Simulation summary

Formula, Space group, Functional, Computed E_gap [eV]
La2Ni2O5, Imm2, r2SCAN+U, 1.03